DFT results

r2SCAN meta-GGA run on strontium ruthenium oxide (SrRu₈O₂₀) [#113] finished: unit cell volume = 712.2 Å³, number of atoms in the cell = 58, volume per atom = 12.28 Å³
optB86b-vdW run on barium selenite [#11] finished: unit-cell volume (10 atoms) = 172.9 Å³, volume per atom = 17.29 Å³
r2SCAN+rVV10 run on potassium tin selenide (KSn₂Se₄) [#8] finished: unit-cell volume = 908.0 Å³, number of formula units Z = 4, volume per atom = 32.43 Å³
PET-OMat-S (machine-learned potential) run on intermetallic ZnGa₂ [#225] finished: cell volume V = 228.9 Å³, number of atoms in the cell = 12
PET-OMat-S+D3(BJ) (machine-learned potential) run on spinel zinc aluminum selenide finished: cell volume (56 atoms) = 1176 Å³, volume per atom = 21.01 Å³
DFT-LDA run on intermetallic Sc₂HfCu [#123] finished: volume of the conventional unit cell (4 atoms) = 73.32 Å³
r2SCAN meta-GGA run on zirconium bismuth sulfide (Zr₂BiS) [#160] finished: unit cell volume (hexagonal axes, Z = 3) = 259.8 Å³, volume per atom = 21.65 Å³
DFT (PBE) run on vanadium selenide (V₂Se₅) [#139] finished: volume of the unit cell = 486.8 Å³, number of atoms in the cell = 14
SevenNet-l3i5 (machine-learned potential) run on AsGa₄N₃ [#25] finished: unit cell volume (8 atoms) = 111.9 Å³
r2SCAN meta-GGA run on Lu2USc2Pt5 [Cmcm] finished: conventional cell volume = 809.2 Å³, number of atoms in the cell = 40
vdW-DF2 run on lutetium(III) nitride [#225] finished: volume of the conventional unit cell (Z = 4) = 114.4 Å³
PET-OMat-S (machine-learned potential) run on calcium selenide (CaSe₂) [#15] finished: conventional cell volume (Z = 4) = 319.0 Å³
r2SCAN meta-GGA run on technetium phosphide (Tc₃P) [#82] finished: volume of the conventional unit cell (Z = 8) = 431.0 Å³
r2SCAN+D4 run on GeMo₇S₁₆ [#8] finished: volume of the conventional unit cell (48 atoms) = 883.2 Å³
DFT (PBE) run on tantalum tungsten nitride (TaWN₂) [#156] finished: unit cell volume (Z = 2) = 100.6 Å³
optB86b-vdW run on Sr2Bi2O5 [Pnma] finished: unit-cell volume (Z = 4) = 677.5 Å³
DFT (PBE) run on NaOH [P4122] finished: volume of the conventional unit cell = 152.4 Å³, number of atoms in the cell = 12
r2SCAN meta-GGA run on Cu₂GeSiZn₄ [#187] finished: unit cell volume = 117.4 Å³, number of atoms in the cell = 8, volume per atom = 14.68 Å³
SOGGA run on La8CoPd3 [R-3m] finished: unit cell volume (hexagonal axes) = 1027 Å³, number of atoms in the cell = 36
r2SCAN meta-GGA run on CaCo2SiP [Fmm2] finished: unit cell volume = 283.2 Å³, number of atoms in the cell = 20
r2SCAN meta-GGA run on intermetallic FeCo₆Al₅ [#65] finished: cell volume V (Z = 2) = 273.8 Å³
PBE+D3(BJ) run on titanium platinum selenide (TiPtSe₄) [#10] finished: volume of the unit cell = 124.3 Å³, number of formula units Z = 1
DFT-LDA run on AlN₂P [#51] finished: volume of the unit cell = 88.44 Å³, number of atoms in the cell = 8, volume per atom = 11.05 Å³
MACE-MPA-0 (machine-learned potential) run on barium strontium vanadium oxide (Ba₂SrV₃O₉) [#164] finished: unit cell volume = 189.2 Å³, number of atoms in the cell = 15